Calculated properties

1. HfTiSnS6 (space group Cm): LDA unit-cell volume (Z = 2) 365.2 Å³, volume per atom 20.29 Å³
2. tantalum chromium boride (Ta2CrB2) (space group P4/mbm): PBE cell volume (10 atoms) 114.2 Å³
3. strontium indium gold nitride (Sr4InAu3N4) (space group I4mm): r²SCAN unit cell volume (24 atoms) 460.5 Å³
4. Sc3SbTe3 (space group Amm2): r²SCAN unit cell volume (14 atoms) 402.9 Å³
5. rubidium aluminum gallium oxide (Rb2AlGaO4) (space group I-4m2): PBEsol volume of the conventional unit cell 274.9 Å³, number of atoms in the cell 16, volume per atom 17.18 Å³
6. Y3GeSe2 (space group Immm): r2SCAN+rVV10 cell volume V (12 atoms) 292.3 Å³
7. Cs2Ca2SbBi (space group P4mm): r²SCAN conventional cell volume 267.8 Å³, number of atoms in the cell 6
8. cesium tantalum oxide (Cs3TaO8) (space group I-42m): PET-OMat-S (machine-learned potential) volume of the unit cell 480.8 Å³, number of formula units Z 2
9. mercury zinc antimonide (Hg2ZnSb2) (space group P3m1): HSE06 cell volume V 130.6 Å³, number of atoms in the cell 5
10. rock-salt magnesium selenide: r2SCAN+rVV10 cell volume V 161.7 Å³, number of atoms in the cell 8, volume per atom 20.22 Å³
11. phosphenic fluoride (space group Pna2_1): HSE06 unit cell volume 241.0 Å³, number of atoms in the cell 16, volume per atom 15.06 Å³
12. ZrIr2Pd intermetallic (space group P4/mmm): PET-OMat-S (machine-learned potential) cell volume V 63.56 Å³, number of atoms in the cell 4